At the G₀W₀@r²SCAN level, As₂Te₂Se [R-3m] shows a computed Eg,dir − Eg (G0W0, no excitonic effects) of 0.00 eV.